When HfTiSi2O8 (Imm2) is calculated with BEEF-vdW, the unit cell volume is 238.0 Å³, the number of formula units Z is 2 and the volume per atom is 9.918 Å³. When VAlO2 (R-3m) is calculated with PBEsol, the unit cell volume (hexagonal axes) is 123.0 Å³ and the number of formula units Z is 3. When orthorhombic Eu4SSe2Te (Cmmm) is calculated with HSE06, the unit cell volume (16 atoms) is 489.7 Å³. We ran r2SCAN on tetragonal Hf2Cu2Ga (P4/mbm) and found that its unit cell volume is 163.9 Å³ and its number of atoms in the cell is 10. When orthorhombic Sc2Cu4SiGeC2 (Amm2) is calculated with PBEsol, the unit cell volume is 261.5 Å³ and the number of atoms in the cell is 20. When Ba2AlNbO6 (Fm-3m) is calculated with PBEsol, the unit cell volume is 503.1 Å³ and the number of formula units Z is 4. We ran PET-MAD-S 1.6 (machine-learned potential) on GaAlSb2 (P-4m2) and found that its unit cell volume is 117.0 Å³ and its number of formula units Z is 1. When NbCr2 (I41/amd) is calculated with PET-OMat-S (machine-learned potential), the unit cell volume is 168.0 Å³ and the number of formula units Z is 4. We ran r2SCAN+rVV10 on Nb2VO3 (P4/mmm) and found that its unit cell volume (6 atoms) is 70.74 Å³ and its volume per atom is 11.79 Å³. We ran r2SCAN on orthorhombic Li2Ge2O5 (Ccc2) and found that its unit cell volume (36 atoms) is 451.1 Å³ and its volume per atom is 12.53 Å³. When trigonal BaBi2O6 (P-31m) is calculated with r2SCAN, the unit cell volume (9 atoms) is 157.3 Å³. When orthorhombic Ba5S4Te (Immm) is calculated with MACE-MPA-0 (machine-learned potential), the unit cell volume is 716.1 Å³, the number of atoms in the cell is 20 and the volume per atom is 35.80 Å³. We ran r2SCAN on tetragonal BaPd2In2Ga (P4/mmm) and found that its unit cell volume is 146.2 Å³ and its number of formula units Z is 1. We ran AM05 on cubic V (Im-3m) and found that its unit cell volume (2 atoms) is 26.17 Å³ and its volume per atom is 13.08 Å³. When trigonal Pb2GeSn (P3m1) is calculated with r2SCAN, the unit cell volume is 279.8 Å³, the number of atoms in the cell is 8 and the volume per atom is 34.98 Å³. When trigonal VSnS4 (P3m1) is calculated with PBE+D3(BJ), the unit cell volume (Z = 1) is 119.1 Å³. We ran vdW-DF3-opt1 on tetragonal Sc3Ru2Ni (P4/mmm) and found that its unit cell volume (Z = 1) is 94.23 Å³ and its volume per atom is 15.71 Å³. When tetragonal FeCo7 (P4/mmm) is calculated with EAM (force field), the unit cell volume (8 atoms) is 89.71 Å³ and the volume per atom is 11.21 Å³. We ran HSE06 on TiGe2O6 (P-31m) and found that its unit cell volume is 85.50 Å³ and its number of formula units Z is 1. When cubic perovskite CsCaBr3 (Pm-3m) is calculated with PBEsol, the unit cell volume is 179.2 Å³ and the number of atoms in the cell is 5. We ran PET-MAD-S 1.6 (machine-learned potential) on trigonal Li2SnF6 (P-31m) and found that its unit cell volume (9 atoms) is 95.35 Å³. We ran PBEsol on Cd2GeO4 (I-42m) and found that its unit cell volume (Z = 2) is 225.1 Å³. We ran PET-OMAD-S (machine-learned potential) on orthorhombic Mg6InAl (Amm2) and found that its unit cell volume is 342.5 Å³ and its number of formula units Z is 2. When ZrGaSi2 (I4/mmm) is calculated with PBEsol, the unit cell volume is 126.7 Å³ and the number of formula units Z is 2. When trigonal AlBN2 (P-3m1) is calculated with rev-vdW-DF2, the unit cell volume is 99.09 Å³ and the number of atoms in the cell is 8. When tetragonal CaIr2Ga2 (P4/mbm) is calculated with PBEsol, the unit cell volume (Z = 2) is 160.3 Å³. We ran LDA on orthorhombic In2Al3As2Sb3 (Imm2) and found that its unit cell volume is 557.6 Å³ and its number of formula units Z is 2. When cubic LiCd3 (Pm-3m) is calculated with LDA, the unit cell volume is 73.08 Å³ and the number of formula units Z is 1. We ran r2SCAN on BaInF5 (Pmc21) and found that its unit cell volume is 404.9 Å³ and its number of atoms in the cell is 28. When Cs2KWBrCl5 (I4mm) is calculated with BLYP, the unit cell volume is 678.0 Å³ and the number of atoms in the cell is 20. We ran r2SCAN+SOC on B2 ZnLa and found that its unit cell volume (Z = 1) is 52.91 Å³ and its volume per atom is 26.45 Å³. We ran r2SCAN on trigonal NaAgCdSe2 (P3m1) and found that its unit cell volume (Z = 1) is 120.6 Å³ and its volume per atom is 24.12 Å³.